First-principles data

Li2HfCl4F2 in I4/mmm; a learned potential, harmonic, on a structure that the potential relaxed and DFT didn't; upper edge divided by lower edge of the lowest-frequency gap in the phonon spectrum computed with a machine-learning force field (1 without a gap) 1; E_ZP (ML potential) 42.6 meV per atom; vibrational entropy at 298 K by a learned potential 281.7 J/(mol K)